Simulation summary

compound  symmetry  theory  result
ZnMnO₂  #115  PET-OMat-S (machine-learned potential)  unit cell volume (4 atoms) 53.00 Å³; volume per atom 13.25 Å³
alpha-TeO2  P41212  r²SCAN+U+rVV10  volume of the unit cell 174.8 Å³; number of formula units Z 4; volume per atom 14.57 Å³
AlGaZn₃S₆  #160  r²SCAN+D3(BJ)-ATM  conventional cell volume (hexagonal axes, Z = 3) 632.8 Å³
Pt₄CoFe₅  #65  PBEsol  volume of the conventional unit cell (Z = 2) 257.8 Å³
Co₃La₂  #64  PBE  unit cell volume (Z = 4) 383.9 Å³
ScGaAl2O6  R3  SevenNet-0 (machine-learned potential)  conventional cell volume (hexagonal axes, Z = 3) 295.0 Å³
Rh₆Ti₂B  #225  PBEsol  conventional cell volume (36 atoms) 473.8 Å³; volume per atom 13.16 Å³
HfZrPtS6  Cm  r²SCAN+rVV10  unit-cell volume (18 atoms) 384.8 Å³
GeBi₂Te₄  #119  PW91  unit cell volume (14 atoms) 480.3 Å³; volume per atom 34.30 Å³
AlRuBi₂O₆  #123  revPBE  volume of the unit cell 121.0 Å³; number of formula units Z 1; volume per atom 12.10 Å³
Ba3SrCo2O9  P-3m1  PBEsol  unit cell volume (15 atoms) 213.2 Å³; volume per atom 14.21 Å³
orthorhombic SiSe₂  #72  r²SCAN  unit cell volume (Z = 4) 366.8 Å³; volume per atom 30.57 Å³